Computed values

Compound, Symmetry, Method, Number of electrons in occupied 4p states per Ga atom, Ga 4p-band center vs. EF (occupied states) [eV]
orthorhombic ScPdGa4, Cmcm, DFT-r2SCAN, 2.1, -3.86